{"compound": "γ-MnSe", "system": "(10-10)-oriented surface, 7.2 Å thick layer", "method": "DFT (PBEsol)", "remark": "not the ground state", "work function [eV]": 4.7}
{"compound": "ZrAuAl2", "system": "(001) film, about 13 Å thick (on the ordered crystal's own axes), with In for the outermost Al", "method": "r2SCAN meta-GGA", "work function [eV]": 4.2}
{"compound": "YFe4Ge2", "space_group": "P42/mnm, no. 136", "system": "(100)-oriented surface, 3.6 Å thick layer", "method": "r2SCAN meta-GGA", "remark": "doubtful", "work function [eV]": 4.4}
{"compound": "V3Sn", "space_group": "Cmcm, no. 63", "system": "(010)-oriented surface, outermost layer VSn, subsurface 2 V", "method": "r2SCAN meta-GGA", "work function [eV]": 4.5}
{"compound": "YAgSn", "space_group": "P63mc", "system": "(10-12) surface, ending in Sn over Ag and 2 Y", "method": "r2SCAN meta-GGA", "work function [eV]": 4.0}
{"compound": "DyMn12", "space_group": "I-4m2, no. 119", "system": "(101)-oriented surface, outermost layer a half layer of Mn, subsurface Mn and 2 Mn", "method": "r2SCAN meta-GGA", "work function [eV]": 4.2}
{"compound": "Ti3WIr2", "space_group": "Cmmm, no. 65", "system": "(130)-oriented surface, outermost layer 3 Ti, subsurface WIr2", "method": "r2SCAN meta-GGA", "work function [eV]": 3.9}
{"compound": "HoIn3", "space_group": "Pm-3m", "system": "(110) surface, ending in half a plane of In over HoIn", "method": "r2SCAN meta-GGA", "work function [eV]": 4.0}
{"compound": "TaAlSi", "space_group": "Fdd2, no. 43", "system": "(110)-oriented surface", "method": "r2SCAN meta-GGA", "work function [eV]": 4.4}
{"compound": "Hf3As2", "space_group": "Pnma, no. 62", "system": "(013)-oriented surface", "method": "r2SCAN meta-GGA", "work function [eV]": 3.7}
{"compound": "RhCo", "system": "(110) film, approximately 9 Å thick, {100} in cubic notation, with aluminum replacing the outermost cobalt", "method": "r2SCAN meta-GGA", "remark": "doubtful", "work function [eV]": 5.0}
{"compound": "CsZr8Te9", "space_group": "P-6m2, no. 187", "system": "(0001)-oriented surface", "method": "r2SCAN meta-GGA", "work function [eV]": 1.8}
{"compound": "UIr2Ge2", "space_group": "P4/nmm, no. 129", "system": "(102)-oriented surface", "method": "r2SCAN meta-GGA", "work function [eV]": 4.1}
{"compound": "Ta5NbW6", "space_group": "Immm, no. 71", "system": "(001)-oriented surface, 20.4 Å thick layer", "method": "DFT (PBEsol)", "work function [eV]": 4.8}
{"compound": "BaRhIn3", "space_group": "Cmmm, no. 65", "system": "(010)-oriented surface, outermost layer Ba, subsurface 2 In", "method": "r2SCAN meta-GGA", "work function [eV]": 2.4}
{"compound": "Fe9Co4", "space_group": "I4/m", "system": "(310) surface", "method": "r2SCAN meta-GGA", "work function [eV]": 4.6}